According to SOGGA, Hf₃Zr₃Ga₂O₂ (Cm) has a unit cell volume of 321.7 Å³ and a number of formula units Z of 2. According to PET-MAD-S 1.6 (machine-learned potential), wurtzite SnC (P63mc) has a unit cell volume of 64.27 Å³, a number of formula units Z of 2 and a volume per atom of 16.07 Å³. At the B3LYP level, chalcopyrite ZnGeAs2 (I-42d) shows a unit cell volume of 381.4 Å³ and a number of atoms in the cell of 16. According to PET-OMat-S (machine-learned potential), TiTaIr2 (P4/mmm) has a conventional cell volume of 62.26 Å³ and a number of atoms in the cell of 4. At the SCAN level, NbAu2 (P6/mmm) shows a volume of the unit cell of 50.40 Å³ and a number of atoms in the cell of 3. At the r²SCAN+rVV10 level, C₁₀H₂₂O₄SeSn₂ (P1̄) shows a unit cell volume of 766.7 Å³ and a number of atoms in the cell of 78. According to r²SCAN+rVV10, HgNi(CN)₂ (C2) has a cell volume (12 atoms) of 171.0 Å³. According to PET-OMAD-S (machine-learned potential), Ge₂TiSiN₄ (I4̄) has a cell volume (16 atoms) of 206.6 Å³ and a volume per atom of 12.91 Å³. According to DFT-LDA, C15 CaAl2 (Fd-3m) has a unit cell volume (24 atoms) of 482.4 Å³. According to SevenNet-0 (machine-learned potential), Ba₂LaO₃ (Immm) has a unit cell volume (12 atoms) of 245.9 Å³. At the r²SCAN level, K2VBr6 (Fm-3m) shows a unit-cell volume (36 atoms) of 1098 Å³ and a volume per atom of 30.50 Å³. At the PET-OMat-S (machine-learned potential) level, zinc-blende InSb shows a unit cell volume (8 atoms) of 291.8 Å³ and a volume per atom of 36.48 Å³.